Simulation summary

r²SCAN+rVV10 predicts that AuCrTe₄ [P2/m] has a pressure dependence ∂νi/∂P of the highest-frequency vibration of 5.1 cm-1/GPa, a −d ln ω_max/d ln V of 0.72, a minimum mode Grüneisen parameter γ_min (ω ≥ 50 cm-1) of -0.2 and a bulk modulus of 34 GPa.

r2SCAN predicts that CaAl2O(BO3)2 [R-3c] has a pressure dependence ∂νi/∂P of the highest-frequency vibration of 7.2 cm-1/GPa, a −d ln ω_max/d ln V of 0.61, a minimum mode Grüneisen parameter γ_min (ω ≥ 50 cm-1) of -11.7 and a bulk modulus of 109 GPa.